HSE06 hybrid DFT run on Ag3AuHg2O8 in P-1, uniaxial strain ε = +2% along [100] finished: longest Hg–neighbour distance in the first coordination sphere = 2.592 Å, mean ε_trans = -0.683 %